r2SCAN predicts that Y₂Ag₂US₆ in C2/m, #12 has a net spin moment of 0.18 μ_B/atom.
PBEsol gives YPt₂Ge(101̄0) in P6₃/mmc, #194 (15.0 Å thick layer) a surface energy per unit area of 1.86 J/m2.